| Crystal | Symmetry | Method | Mixing enthalpy with respect to F-43m CdTe and F-43m HgTe [meV per atom] |
|---|---|---|---|
| HgCdTe2 | P-4m2 | DFT (PBE) | 4.611 |